At the DFT-LDA level, CoNiZnSi (F-43m) (remark: doubtful: it includes the strain energy of another functional's geometry) shows a ΔE_f of -0.42 eV/atom.
At the r2SCAN meta-GGA level, ZrNbAl6 intermetallic (P4/mmm, No. 123) shows a ΔE_f of -0.48 eV/atom.
At the r2SCAN meta-GGA level, KH2Cl3 (C2/c, No. 15) shows a ΔE_f of -1.15 eV/atom.
According to r2SCAN+rVV10, CsNbSe3 (Cmc21) has a ΔE_f of -1.17 eV/atom.
According to PET-MAD-S 1.6 (machine-learned potential), the zinc lead fluoride ZnPbF6 (R-3, No. 148) has a ΔE_f of -2.31 eV/atom.
According to r2SCAN+rVV10, the thallium bismuth oxide TlBi25O39 (P1, No. 1) has a ΔE_f of -1.32 eV/atom.
According to r2SCAN meta-GGA, B37N35 (Cm, No. 8) has a ΔE_f of -1.28 eV/atom.
According to r2SCAN meta-GGA, the bismuth copper chloride BiCuCl4 (I41/a, No. 88) has a ΔE_f of -0.94 eV/atom.
According to r2SCAN meta-GGA, ScTi2Mo2Ru2 intermetallic (R-3m, No. 166) has a ΔE_f of -0.46 eV/atom.
At the r2SCAN meta-GGA level, the cadmium zinc selenide CdZn4Se5 (I-4m2, No. 119) shows a ΔE_f of -0.82 eV/atom.
At the r2SCAN meta-GGA level, Mg3Zn2Sn intermetallic (P4/mmm, No. 123) shows a ΔE_f of -0.06 eV/atom.
At the r2SCAN meta-GGA level, the strontium bismuth oxide Sr3BiO5 (P21/m, No. 11) shows a ΔE_f of -2.41 eV/atom.
According to HSE06 hybrid DFT, Lu2OSeF2 (R-3m, No. 166) has a ΔE_f of -3.46 eV/atom.
At the r2SCAN meta-GGA level, the lanthanum americium oxide La2AmO5 (C2/c, No. 15) shows a ΔE_f of -3.45 eV/atom.
At the PET-OMAD-S (machine-learned potential) level, the tantalum vanadium nitride Ta5VN6 (P-6, No. 174) shows a ΔE_f of -1.28 eV/atom.
According to r2SCAN+rVV10, the niobium nickel arsenide NbNi2As3 (Pmc21, No. 26) has a ΔE_f of -0.46 eV/atom.
At the DFT (PBEsol) level, the magnesium cadmium zinc sulfide MgCdZn2S4 (I-42m, No. 121) shows a ΔE_f of -0.92 eV/atom.
At the r2SCAN+U level, the copper magnesium iron oxide Cu3MgFe2O8 (R-3m, No. 166) shows a ΔE_f of -1.34 eV/atom.
At the r2SCAN meta-GGA level, Sc6SnGeO4 (C2/m, No. 12) shows a ΔE_f of -2.26 eV/atom.
At the r2SCAN+rVV10 level, TlPb2LaBr8 (P2/m) shows a ΔE_f of -1.38 eV/atom.
According to r2SCAN meta-GGA, Gd2Ni3Si5 (Ibam) has a ΔE_f of -0.79 eV/atom.
At the MACE-MPA-0 (machine-learned potential) level, NbW3S3Se5 (P3m1, No. 156) (remark: doubtful: it includes the strain energy of another functional's geometry) shows a ΔE_f of -0.69 eV/atom.
According to DFT (PBEsol), Lu4Nb5Mo3Ga6C6 (Cm) has a ΔE_f of -0.52 eV/atom.
At the mBEEF level, Nb2Ni intermetallic (I4/mcm, No. 140) (remark: doubtful: it includes the strain energy of another functional's geometry) shows a ΔE_f of -0.17 eV/atom.